Calculated properties

| Formula | Symmetry | Functional | Result |
|---|---|---|---|
| RbPaVO5 | C2/c, No. 15 | r²SCAN | hole effective mass at 8° from the a axis 3.5 mₑ; hole effective mass at 8° from the c* axis 11 mₑ; hole eff. mass (b direction) 23 mₑ |
| Na5CoF8 | Cmmm, No. 65 | r2SCAN+U | c-axis hole mass m_h,c 20 mₑ; m_h* along a 26 mₑ |
| arsenopyrite-type FeAsSe | - | r²SCAN | hole effective mass at 5° from the a axis 1.9 mₑ; hole eff. mass (b direction) 2.6 mₑ; hole effective mass at 5° from the c* axis 5.1 mₑ |
| C26H36N2O6P2 | P-1, No. 2 | r2SCAN+rVV10 | hole effective mass at 9° from the a axis 20 mₑ |
| KMnF3 (potassium manganese fluoride) | Imma, No. 74 | r2SCAN+U | hole eff. mass (b direction) 9.7 mₑ; m_h* along a 12 mₑ; c-axis hole mass m_h,c 13 mₑ |
| perovskite gadolinium manganite | - | r2SCAN+U | hole eff. mass (b direction) 2.0 mₑ; m_h* along a 2.6 mₑ; c-axis hole mass m_h,c 4.4 mₑ |
| CsMgMnCl6 | C2 | r2SCAN+U+rVV10 | hole effective mass at 6° from the a axis 6.0 mₑ; hole eff. mass (b direction) 18 mₑ; hole effective mass at 6° from the c* axis 27 mₑ |
| YBr (yttrium monobromide) | R-3m, No. 166 | r2SCAN+rVV10 | basal-plane hole effective mass 4.2 mₑ; c-axis hole mass m_h,c 0.94 mₑ |
| CsCrNpS4 | P-1, No. 2 | r2SCAN+rVV10 | hole effective mass along a direction 15° from [110] 1.2 mₑ; hole effective mass along a direction 13° from [1−10] 8.3 mₑ |
| Ca2CoZrO6 | P2_1/c, No. 14 | r2SCAN+U | m_h* along a 3.5 mₑ; hole eff. mass (b direction) 4.4 mₑ; effective hole mass along the ab-plane normal 13 mₑ |
| K2InNpCl6 | C2/m, No. 12 | r2SCAN+rVV10 | valence-band hole effective mass at an angle of 5° to the reciprocal axis a* 5.8 mₑ |
| Cs2Sn2Se3 | P-1 | r2SCAN+rVV10 | hole effective mass at 7° from the a axis 0.42 mₑ; effective mass of holes at 12° to the c-axis 1.4 mₑ; m_h* (5° from b*) 3.7 mₑ |